At the r2SCAN+U level, BaCoO3 (Pbcm) shows a conventional cell volume (20 atoms) of 305.8 Å³.
According to r2SCAN+rVV10, CaMg2Br6 (C2/m) has a conventional cell volume of 513.4 Å³, a number of atoms in the cell of 18 and a volume per atom of 28.52 Å³.
At the rev-vdW-DF2 level, CdI2-type ZrTe2 shows a conventional cell volume of 89.22 Å³ and a number of atoms in the cell of 3.
At the PET-MAD-S 1.6+D3(BJ) (machine-learned potential) level, Cu3AgZn2Si2S8 (C2) shows a conventional cell volume of 585.5 Å³ and a number of atoms in the cell of 32.
According to r²SCAN, thallium lead bromide (TlPbBr3) (R-3c) has a conventional cell volume (hexagonal axes) of 1139 Å³ and a number of atoms in the cell of 30.
At the HSE06 level, cesium copper indium chloride (Cs2CuInCl6) (Fm-3m) shows a conventional cell volume (40 atoms) of 1101 Å³.
According to PBEsol, lanthanum cobalt copper silicide (LaCoCuSi2) (I-4m2) has a conventional cell volume (10 atoms) of 161.3 Å³.
At the PET-MAD-S 1.6 (machine-learned potential) level, Ga2AlAs3 (P3m1) shows a conventional cell volume of 137.1 Å³ and a number of atoms in the cell of 6.